Calculated properties

r²SCAN+rVV10 gives K2SbAsF10 (space group P-1, no. 2) a formation energy per atom of -2.70 eV per atom.
r²SCAN+rVV10 shifted to the HSE06 gap predicts that Ca2SI2 (space group R-3m) has a zero-frequency electronic refractive index of 2.03, an optical dielectric constant of 4.13, an index of refraction n for 589 nm light of 2.10, a Δn (long-wavelength limit) of 0.002, an optical anisotropy Δn (589 nm) of 0.002 and a ν_d of 22.